ZnGa4As4S [R3m]
functional: HSE06
lattice thermal conductivity along the most conductive direction at 300 K from the Boltzmann transport equation with HSE06: 22.03 W m⁻¹ K⁻¹